Calculated properties

crystal; space group; method; result
TaSi5C6; P3m1; MACE-MPA-0 (machine-learned potential); "volume of the conventional unit cell 134.3 Å³; number of formula units Z 1"
C14 YOs2; -; revPBE+D3; "unit cell volume (Z = 4) 210.5 Å³; volume per atom 17.54 Å³"
monoclinic Y6AsSb5; No. 12; r2SCAN; unit cell volume (Z = 2) 696.8 Å³
zinc-blende SnC; F-43m; PET-OMAD-S (machine-learned potential); "cell volume V (8 atoms) 127.5 Å³; volume per atom 15.94 Å³"
trigonal ZrGeTe; No. 164; PBE; unit cell volume (Z = 2) 158.1 Å³
trigonal HfSiC2; No. 156; PBE; volume of the unit cell (Z = 1) 53.53 Å³
CdZnTe2; I-42d; PET-MAD-S 1.6+D3(BJ) (machine-learned potential); "unit cell volume 497.0 Å³; number of formula units Z 4"
hexagonal LaNiCuSi; No. 187; PBEsol; unit-cell volume (8 atoms) 140.9 Å³
rhombohedral Ag3Pd3Sn2; No. 160; LAK; unit cell volume (hexagonal axes, Z = 3) 448.4 Å³
hexagonal LaNi2Ag3; No. 191; HSE03+SOC; unit cell volume (6 atoms) 110.4 Å³
rock-salt lanthanum monotelluride; -; LDA; "unit cell volume 258.1 Å³; number of formula units Z 4; volume per atom 32.27 Å³"
orthorhombic CaLaPd2Si4; No. 38; r2SCAN; cell volume V (Z = 2) 307.1 Å³